First-principles data

Y3Zn7Ga4 (space group C2/m, monoclinic)
functional: r2SCAN
energy above hull (E_hull): 18 meV/atom
cohesive energy: 2.92 eV atom⁻¹
density of states at the Fermi energy: 0.25 per eV per atom
unrenormalized Sommerfeld coefficient γ0: 8.4 mJ/(mol K²)
density: 6.72 g/cm³

LaY2Pt2AgIn3 (space group Amm2, orthorhombic)
functional: r2SCAN
energy above hull (E_hull): 17 meV/atom
cohesive energy: 4.65 eV atom⁻¹
density of states at the Fermi energy: 0.48 per eV per atom
unrenormalized Sommerfeld coefficient γ0: 10.08 mJ/(mol K²)
density: 9.34 g/cm³
SOC-corrected formation energy: -0.911 eV atom⁻¹

Sc4AuSiC2 (space group P-6m2, hexagonal)
functional: r2SCAN
energy above hull (E_hull): 72 meV/atom
cohesive energy: 5.60 eV atom⁻¹
density of states at the Fermi energy: 0.51 per eV per atom
unrenormalized Sommerfeld coefficient γ0: 9.60 mJ/(mol K²)
density: 5.39 g/cm³
SOC-corrected formation energy: -0.669 eV atom⁻¹

TiNbAl6 (space group P4/mmm, tetragonal)
functional: r2SCAN
energy above hull (E_hull): 7 meV/atom
cohesive energy: 4.54 eV atom⁻¹
density of states at the Fermi energy: 0.26 per eV per atom
unrenormalized Sommerfeld coefficient γ0: 4.96 mJ/(mol K²)
density: 4.00 g/cm³

V2WMo (space group P4/mmm)
functional: r2SCAN
energy above hull (E_hull): 5 meV/atom
cohesive energy: 5.84 eV atom⁻¹
density of states at the Fermi energy: 0.70 per eV per atom
unrenormalized Sommerfeld coefficient γ0: 6.60 mJ/(mol K²)
density: 11.05 g/cm³
SOC-corrected formation energy: -0.100 eV atom⁻¹

rock salt ThGe
functional: r2SCAN
energy above hull (E_hull): 0.0 meV/atom
cohesive energy: 5.82 eV atom⁻¹
density of states at the Fermi energy: 0.24 per eV per atom
unrenormalized Sommerfeld coefficient γ0: 1.10 mJ/(mol K²)
density: 8.95 g/cm³
SOC-corrected formation energy: -0.926 eV atom⁻¹
lab value: density 9.17 g/cm³ (theoretical)

Nb2IrTe6 (space group C2/m, monoclinic)
functional: r2SCAN+rVV10
energy above hull (E_hull): 88 meV/atom
cohesive energy: 4.43 eV atom⁻¹
density of states at the Fermi energy: 0.48 per eV per atom
unrenormalized Sommerfeld coefficient γ0: 10.17 mJ/(mol K²)
density: 7.93 g/cm³
SOC-corrected formation energy: -0.404 eV atom⁻¹

SrPdCuAs2 (space group P4/nmm, tetragonal)
functional: r2SCAN
energy above hull (E_hull): 12 meV/atom
cohesive energy: 3.83 eV atom⁻¹
density of states at the Fermi energy: 0.28 per eV per atom
unrenormalized Sommerfeld coefficient γ0: 3.30 mJ/(mol K²)
density: 6.95 g/cm³

Zr4Cr (space group I4/m, tetragonal)
functional: r2SCAN
energy above hull (E_hull): 116 meV/atom
cohesive energy: 5.13 eV atom⁻¹
density of states at the Fermi energy: 1.23 per eV per atom
unrenormalized Sommerfeld coefficient γ0: 14.50 mJ/(mol K²)
density: 6.38 g/cm³

Nb12CuSn3 (space group Pmmm, orthorhombic)
functional: r2SCAN
energy above hull (E_hull): 45 meV/atom
cohesive energy: 5.81 eV atom⁻¹
density of states at the Fermi energy: 1.23 per eV per atom
unrenormalized Sommerfeld coefficient γ0: 46.2 mJ/(mol K²)
density: 8.77 g/cm³
SOC-corrected formation energy: -0.127 eV atom⁻¹

ScPt2In (space group Cmcm, orthorhombic)
functional: r2SCAN
energy above hull (E_hull): 33 meV/atom
cohesive energy: 5.44 eV atom⁻¹
density of states at the Fermi energy: 0.43 per eV per atom
unrenormalized Sommerfeld coefficient γ0: 4.08 mJ/(mol K²)
density: 12.28 g/cm³
SOC-corrected formation energy: -0.953 eV atom⁻¹

Cu2ZnGeTe4 (space group I-42m, tetragonal)
functional: r2SCAN+rVV10
energy above hull (E_hull): 14 meV/atom
cohesive energy: 3.21 eV atom⁻¹
density of states at the Fermi energy: 0.04 per eV per atom
unrenormalized Sommerfeld coefficient γ0: 0.64 mJ/(mol K²)
density: 6.01 g/cm³
SOC-corrected formation energy: -0.197 eV atom⁻¹
lab value: density 6.067 g/cm³ (stannite, 300 K, X-ray)

Ba2Ag3InAl4 (space group P-4m2)
functional: r2SCAN
energy above hull (E_hull): 95 meV/atom
cohesive energy: 3.21 eV atom⁻¹
density of states at the Fermi energy: 0.51 per eV per atom
unrenormalized Sommerfeld coefficient γ0: 12.0 mJ/(mol K²)
density: 5.62 g/cm³

LaCo2Al10 (space group Cmcm)
functional: r2SCAN
energy above hull (E_hull): 24 meV/atom
cohesive energy: 4.15 eV atom⁻¹
density of states at the Fermi energy: 0.32 per eV per atom
unrenormalized Sommerfeld coefficient γ0: 9.9 mJ/(mol K²)
density: 4.28 g/cm³

La6Mg23P (space group Fm-3m, cubic)
functional: r2SCAN
energy above hull (E_hull): 0.0 meV/atom
cohesive energy: 2.46 eV atom⁻¹
density of states at the Fermi energy: 0.73 per eV per atom
unrenormalized Sommerfeld coefficient γ0: 51.9 mJ/(mol K²)
density: 3.02 g/cm³

La3Ag2Ga9 (space group Immm, orthorhombic)
functional: r2SCAN
energy above hull (E_hull): 53 meV/atom
cohesive energy: 3.63 eV atom⁻¹
density of states at the Fermi energy: 0.35 per eV per atom
unrenormalized Sommerfeld coefficient γ0: 11.3 mJ/(mol K²)
density: 7.26 g/cm³

LaMgRh (space group Pnma, orthorhombic)
functional: r2SCAN
energy above hull (E_hull): 0.0 meV/atom
cohesive energy: 4.31 eV atom⁻¹
density of states at the Fermi energy: 0.51 per eV per atom
unrenormalized Sommerfeld coefficient γ0: 3.63 mJ/(mol K²)
density: 6.53 g/cm³

HfCu4Zn4 (space group I4/mmm)
functional: r2SCAN
energy above hull (E_hull): 93 meV/atom
cohesive energy: 3.17 eV atom⁻¹
density of states at the Fermi energy: 0.31 per eV per atom
unrenormalized Sommerfeld coefficient γ0: 6.57 mJ/(mol K²)
density: 9.32 g/cm³
SOC-corrected formation energy: -0.078 eV atom⁻¹

Sr5Bi2 (space group C2/c)
functional: r2SCAN+rVV10
energy above hull (E_hull): 66 meV/atom
cohesive energy: 2.89 eV atom⁻¹
density of states at the Fermi energy: 0.39 per eV per atom
unrenormalized Sommerfeld coefficient γ0: 6.44 mJ/(mol K²)
density: 4.77 g/cm³
SOC-corrected formation energy: -0.754 eV atom⁻¹

Fe8Co2Ni (space group C2/m, monoclinic)
functional: r2SCAN
energy above hull (E_hull): 25 meV/atom
cohesive energy: 4.77 eV atom⁻¹
density of states at the Fermi energy: 0.48 per eV per atom
unrenormalized Sommerfeld coefficient γ0: 12.3 mJ/(mol K²)
density: 8.15 g/cm³

Sr2Cu6ZnAl (space group C2/m)
functional: r2SCAN
energy above hull (E_hull): 73 meV/atom
cohesive energy: 3.30 eV atom⁻¹
density of states at the Fermi energy: 0.39 per eV per atom
unrenormalized Sommerfeld coefficient γ0: 9.3 mJ/(mol K²)
density: 5.66 g/cm³

CeMg2Rh3 (space group P-3m1, trigonal)
functional: r2SCAN
energy above hull (E_hull): 0.0 meV/atom
cohesive energy: 4.62 eV atom⁻¹
density of states at the Fermi energy: 0.34 per eV per atom
unrenormalized Sommerfeld coefficient γ0: 4.80 mJ/(mol K²)
density: 8.20 g/cm³

Ca3Zn2Ge3 (space group Cmcm)
functional: r2SCAN
energy above hull (E_hull): 49 meV/atom
cohesive energy: 3.21 eV atom⁻¹
density of states at the Fermi energy: 0.08 per eV per atom
unrenormalized Sommerfeld coefficient γ0: 1.52 mJ/(mol K²)
density: 4.53 g/cm³

La4Mg3Al (space group R-3m)
functional: r2SCAN
energy above hull (E_hull): 17 meV/atom
cohesive energy: 3.25 eV atom⁻¹
density of states at the Fermi energy: 1.09 per eV per atom
unrenormalized Sommerfeld coefficient γ0: 20.56 mJ/(mol K²)
density: 4.48 g/cm³